Calculated properties

With DFT (PBEsol), we obtain for the (110) surface of Zr2MnRh in P4/mmm (9.0 Å film) a mean distance to the nearest neighbour of 2.674 Å, a distance between the film's outermost nuclei of 6.924 Å and a shortest distance between two atoms of 2.605 Å. Calculations on the (151) surface of Mn5Ir in Cmmm with DFT (r2SCAN) yield a work function of 4.41 eV. With DFT (r2SCAN), we obtain for CaZn6Si2 in P4/mmm a plasma frequency of 5.98 eV, a rms Fermi velocity of 9.67 ×10⁵ m/s, a resistivity times mean free path of 14.3 ×10⁻¹⁶ Ω m², a lowest plasma frequency of 5.65 eV, a highest plasma frequency of 6.59 eV and a resistivity times mean free path along best axis of 11.7 ×10⁻¹⁶ Ω m². Calculations on BaCo2GeAs in I4mm, No. 107 with DFT (r2SCAN) yield a magnetic moment of 0.00 μB per atom. With DFT (r2SCAN), we obtain for La2PtAuAl6 in P4mm, No. 99 a unscreened plasma energy of free electrons of 4.02 eV, a least unscreened plasma energy over polarisations of 3.49 eV, a lowest plasmon of 13.41 eV, a plasmonic quality −ε1/ε2 at 633 nm of 0.22, a sunlight absorbed by an opaque piece of 41 % and a daylight through a 10 nm film of 24 %. With r²SCAN+rVV10, against HSE06's band edges, we obtain for tellurium-site tin (Sn_Te) in wurtzite cadmium telluride in P6_3mc, No. 186 a defect's donor level, below the conduction-band bottom of 1.15 eV, a defect's acceptor level, above the valence-band top of 0.93 eV and a defect's deepest level, from the nearer band edge of 0.69 eV. Calculations on Ba3Ti2S7 in I4/mmm, No. 139 with DFT (r2SCAN) yield an electron effective mass of 0.25 electron masses. Calculations on the nickel disilicide (111)/zirconium disulfide (0001) interface with r²SCAN+rVV10 yield a shortest distance across of 2.30 Å and an interface dipole of -0.91 eV. Calculations on EuAu2 in Imma, No. 74 with DFT (r2SCAN) yield a volume of 23.6 Å³ per atom. With r²SCAN+rVV10, we obtain for 1L-bismuth selenide/1L-platinum diselenide a binding energy of 14.33 meV/Å² and a spacing of 3.322 Å. Calculations on the carbon–silicon complex (C_N–Si_B) in boron nitride in F-43m, No. 216 with hybrid DFT (HSE06) (remark: shallow levels aren't counted) yield a highest stable charge of 1 e and a lowest stable charge of 0 e. Calculations on F on O's site in Fr3Lu(PO4)2 in P-3m1 (site 2d at 1/3 2/3 0.87) with r²SCAN with HSE06 band edges yield a transition level above valence band (+1/-1) of 4.17 eV and a transition level below conduction band (+1/-1) of 1.91 eV.